At the PBEsol+DMFT level, TiGe (space group P$\bar{6}$m2, no. 187) (on the lattice of SnGe) shows an electronic heat capacity coefficient γ of 11.060 mJ/(mol K²).
At the PBEsol+DMFT level, the (110) face of TaRuAu (space group I4mm, no. 107) (7.0 Å film) shows an electronic heat capacity coefficient γ of 5.406 mJ/(mol K²).
According to PBEsol+DMFT, HfV$_3$P$_2$ (space group I4mm, no. 107) has an electronic heat capacity coefficient γ of 15.378 mJ/(mol K²).
At the PBEsol+DMFT level, Ta3Cr2 (space group I4/mmm) shows an electronic heat capacity coefficient γ of 16.525 mJ/(mol K²).
According to PBEsol+DMFT, Hf$_2$MnRh (space group P4/mmm, no. 123) (-1.6% uniaxial strain along [110]) has an electronic heat capacity coefficient γ of 2.632 mJ/(mol K²).
At the PBEsol+DMFT level, epsilon-Ti$_2$N (-3% biaxial strain in the (110) plane) shows an electronic heat capacity coefficient γ of 4.059 mJ/(mol K²).
At the PBEsol+DMFT level, Ti5WMn4 (space group P4/mmm) shows an electronic heat capacity coefficient γ of 39.26 mJ/(mol K²).
According to PBEsol+DMFT, Fe$_6$GaGe (space group P$\bar{6}$m2, no. 187) (-3% biaxial strain in the (0001) plane) has an electronic heat capacity coefficient γ of 179.28 mJ/(mol K²).
At the PBEsol+DMFT level, YRu2AsP (space group Fmm2) shows an electronic heat capacity coefficient γ of 5.460 mJ/(mol K²).
At the PBEsol+DMFT level, ZrNi4Ag (space group F-43m) (-1.2% biaxial strain in the (001) plane) shows an electronic heat capacity coefficient γ of 13.572 mJ/(mol K²).
At the PBEsol+DMFT level, SrTiNiAs$_2$ (space group I$\bar{4}$m2, no. 119) shows an electronic heat capacity coefficient γ of 1.210 mJ/(mol K²).
At the PBEsol+DMFT level, TiPt$_2$Al (space group P4/mmm, no. 123) (-3% biaxial strain in the (001) plane) shows an electronic heat capacity coefficient γ of 5.740 mJ/(mol K²).